Calculated properties

When Zn4Na3F12 (Im-3) is calculated with HSE, the calculated band gap in one spin channel is 6.98 eV.
When Ta2Eu3N6 (I4/mmm) is calculated with HSE, the calculated band gap in one spin channel is 0.94 eV.
When NpFrSe3 (Pm-3m) is calculated with HSE, the calculated band gap in one spin channel is 3.00 eV.
When FeNi3S4 (P-43m) is calculated with HSE, the calculated band gap in one spin channel is 1.76 eV.
When Np2AsN2 (P-3m1) is calculated with HSE, the calculated band gap in one spin channel is 1.53 eV.
We ran HSE on Mn5Se8 (P-3m1) and found that its calculated band gap in one spin channel is 1.52 eV.
We ran HSE on Mn2KRb3Cl9 (P-3m1) and found that its calculated band gap in one spin channel is 5.34 eV.
When NbHfSr2O6 (Fm-3m) is calculated with HSE, the calculated band gap in one spin channel is 4.62 eV.
We ran HSE on Mn2LiRb3Cl9 (P-3m1) and found that its calculated band gap in one spin channel is 5.13 eV.
We ran HSE on Pu2Br4F (R-3m) and found that its calculated band gap in one spin channel is 5.80 eV.
We ran HSE on Sn2AgK6 (R-3m) and found that its calculated band gap in one spin channel is 0.32 eV.
We ran HSE on Cu2AgSiS4 (I-42m) and found that its calculated band gap in one spin channel is 3.20 eV.
We ran HSE on ZnFeP2O8 (P21/m) and found that its calculated band gap in one spin channel is 3.72 eV.
When Fe7MnCaSr7O24 (R3m) is calculated with HSE, the calculated band gap in one spin channel is 1.75 eV.
We ran HSE on Ba4YNb3O12 (Im-3m) and found that its calculated band gap in one spin channel is 4.37 eV.
When V3MgCs2F12 (C2/m) is calculated with HSE, the calculated band gap in one spin channel is 7.96 eV.